Computed values

| Crystal | Space group | Case | Functional | Remark | Result | experiment |
|---|---|---|---|---|---|---|
| a-Si23La12.4O64.6 | - | - | r2SCAN+rVV10 | a learned potential made the glass | harmonic lattice specific heat CV at 100 K 0.206 J/(g K); harmonic lattice specific heat CV at 150 K 0.303 J/(g K); harmonic lattice specific heat CV at 200 K 0.379 J/(g K); harmonic lattice specific heat CV at 250 K 0.440 J/(g K); harmonic lattice specific heat CV at 300 K 0.489 J/(g K); harmonic lattice specific heat CV at 400 K 0.561 J/(g K) | - |
| YNi2Sn | Fm-3m, #225 | - | r²SCAN | - | number of 4d electrons per yttrium atom in filled states 2.5; centroid of the occupied Y 4d PDOS (EF = 0) -2.77 eV; number of 3d electrons per nickel atom in filled states 9.0; centroid of the occupied Ni 3d PDOS (EF = 0) -1.68 eV; number of 5s electrons per tin atom in filled states 1.3; centroid of the occupied Sn 5s PDOS (EF = 0) -8.31 eV | - |
| TaSn3S2Se6 | P2/m | - | r2SCAN+D3(BJ) | - | DOS near EF (about ±0.4 eV) 0.189 states/eV per atom | - |
| Cs3P6N11 | P4132, #213 | 600 K | r²SCAN | - | Λ_median of heat-carrying phonons 4.4 nm; median vg of heat-carrying phonons 2.3 km/s; τ_median of heat-conducting phonons 5.8 ps | - |
| NiAs-type RhBi | - | - | WC | - | lowest optical phonon frequency at Γ (imaginary shown as negative) 102.2 cm⁻¹ | - |
| Cu6TaNbTe8 | P-4m2, #115 | - | r2SCAN+rVV10 | - | Nb quadrupolar coupling magnitude 0.241 MHz; Nb NQR frequency ν_NQR (highest line) 0.040 MHz | - |
| AgGaTeSe | I212121, #24 | electron transport | HSE06 + SOC | - | S at carrier concentration 1e+18 cm⁻³ and T = 600 K -308 μV/K; S at carrier concentration 1e+19 cm⁻³ and T = 600 K -136 μV/K; S at carrier concentration 1e+20 cm⁻³ and T = 600 K -45 μV/K | - |
| MgRhSn4 | I4/mcm, #140 | - | r²SCAN | - | elastic modulus c11 134 GPa; elastic modulus c12 34.4 GPa; elastic modulus c13 46.8 GPa; elastic modulus c33 105 GPa; elastic modulus c44 10.8 GPa; elastic modulus c66 42.6 GPa | - |
| Y3Pd2 | R-3, #148 | - | r²SCAN | - | mean atoms-in-molecules (AIM) charge on Y 1.41 e; mean atoms-in-molecules (AIM) charge on Pd -2.09 e | - |
| WV3S6Te2 | P3m1, #156 | - | r²SCAN | doubtful: it includes the strain energy of another functional's geometry | ΔEf -0.8 eV per atom | - |
| LaLu3N2Se2F2 | Cm, #8 | ε_biax = +0.5% in the (010) plane | r²SCAN | - | lowest optical phonon frequency at Γ (imaginary shown as negative) 64.84 cm⁻¹; average high-frequency dielectric constant 5.530; mean long-wavelength refractive index 2.352 | - |
| Ba6PtSb2 | P-62m, #189 | - | r2SCAN+rVV10 | - | V/N 39 A^3/atom | - |
| TiMoWAl | P4mm, #99 | - | WC | - | DOS near EF (about ±0.2 eV) 0.580 states/eV per atom; mean Fermi velocity ⟨vF⟩ 2.855 10⁵ m/s | - |
| BaPd | P63/mmc | - | r²SCAN | - | ωp,mid/ωp,max (principal values) 1; solar absorptance αs (flat surface) 56 %; T_vis (daylight, 10 nm thick film) 45 %; quasi-static Q_LSPR (−ε1/ε2) at 633 nm 0.00; reflectivity at 633 nm 43 %; ΔR between polarizations at 633 nm 24 points | - |
| TaNi | P4/mmm, #123 | - | PBEsol | - | C13 185.8 GPa; C33 315.9 GPa; C44 115.4 GPa; Drude ħω_p (rms average over x, y and z) 6.726 eV; intraband plasma energy for polarisation parallel to the basal plane 6.844 eV; intraband plasma frequency ωp (E ∥ c) 6.482 eV | - |
| SnO | Pmn21 | +6.75% shear strain between [100] and [001] | LDA | - | computed Eg (direct) 2.055 eV | unstrained SnO (P4/nmm): smallest direct gap = 2.27 eV |